Computed values

[r2SCAN+D3(BJ)-ATM] Zn₄S₃Se [P3m1, trigonal]: volume of the unit cell = 160.9 Å³, number of formula units Z = 1
[r2SCAN+rVV10] BeZnTe₂ [I-42d, tetragonal]: volume of the unit cell = 401.3 Å³, number of formula units Z = 4
[r²SCAN] Nb₂TiGe₂ [P4/mbm, tetragonal]: volume of the unit cell (10 atoms) = 164.0 Å³
[GGA-PBEsol] PZT 50/50 [Amm2, orthorhombic]: volume of the unit cell = 271.8 Å³, number of atoms in the cell = 20
[r2SCAN+rVV10] PbS₂O₃ [Pbca, orthorhombic]: volume of the unit cell (Z = 8) = 786.7 Å³
[r2SCAN+rVV10] AuSr₂As [Fm-3m, cubic]: volume of the unit cell (16 atoms) = 432.3 Å³
[GGA-PBE] Ag₃Na₃Sb₂ [R-3m, rhombohedral]: volume of the unit cell (hexagonal axes, 24 atoms) = 635.0 Å³
[HSE] LiGe₂N₃ [Cmc2₁, orthorhombic]: volume of the unit cell (Z = 4) = 264.5 Å³
[r2SCAN+U+rVV10] CrGeF₇ [Imma, orthorhombic]: volume of the unit cell = 455.8 Å³, number of atoms in the cell = 36
[r2SCAN+D4] C₉H₈BrNO₂ [P-1, triclinic]: volume of the unit cell (Z = 2) = 432.4 Å³, volume per atom = 10.30 Å³
[PET-MAD-S 1.6 (machine-learned potential)] BaHfN2 [P4/nmm]: volume of the unit cell (Z = 2) = 143.1 Å³
[GGA-PBEsol] Au₂SrBaSi₄P₆ [Pm, monoclinic]: volume of the unit cell = 307.4 Å³, number of formula units Z = 1, volume per atom = 21.96 Å³
[r²SCAN] Pd₉Mn₇ [I4/mmm, tetragonal]: volume of the unit cell = 473.0 Å³, number of atoms in the cell = 32
[GGA-PBEsol] AlV₆Ge [Amm2, orthorhombic]: volume of the unit cell (Z = 2) = 212.1 Å³, volume per atom = 13.26 Å³
[GGA-PBEsol] wurtzite magnesium telluride [P6₃mc, hexagonal]: volume of the unit cell = 133.6 Å³, number of formula units Z = 2, volume per atom = 33.41 Å³
[GGA-PBEsol] hexagonal zirconium monophosphide: volume of the unit cell = 145.0 Å³, number of atoms in the cell = 8
[r2SCAN+U] Cu₅Na₂Si₄O₁₄ [P-1, triclinic]: volume of the unit cell (Z = 1) = 295.0 Å³, volume per atom = 11.80 Å³
[r2SCAN+U] CrAgO₄ [P-1, triclinic]: volume of the unit cell = 169.4 Å³, number of atoms in the cell = 12, volume per atom = 14.12 Å³
[SevenNet-0 (machine-learned potential)] zirconium silicate [F-43m, cubic]: volume of the unit cell = 575.8 Å³, number of formula units Z = 4
[GGA-PBEsol] anatase (titanium dioxide): volume of the unit cell (Z = 4) = 136.0 Å³, volume per atom = 11.33 Å³
[optB86b-vdW] silicon monotelluride [Cmcm, orthorhombic]: volume of the unit cell (8 atoms) = 230.5 Å³, volume per atom = 28.81 Å³
[GGA-PBEsol] bismuth trifluoride [Pnma, orthorhombic]: volume of the unit cell (Z = 4) = 213.0 Å³
[r²SCAN] Ti3Mo2Rh [P4/mmm]: volume of the unit cell = 91.92 Å³, number of formula units Z = 1
[GGA-PBEsol] OsBa₂H₆ [Fm-3m, cubic]: volume of the unit cell (Z = 4) = 512.1 Å³